Calculated properties

2 nm of TiN with Σ5(210) boundaries lined with Sc and S
functional: PBE with saddles
log10 of the time-to-failure (TTF) in h: 5.47
Cu solution energy: 1.08 eV
Cu migration barrier: 0.898 eV
grain boundary formation energy: 0.131 J m⁻²

2 nm of TiN with Σ5(210) boundaries lined with Al and B
functional: PBE with saddles
log10 of the time-to-failure (TTF) in h: -0.35
Cu solution energy: 0.264 eV
Cu migration barrier: 0.869 eV
grain boundary formation energy: 1.74 J m⁻²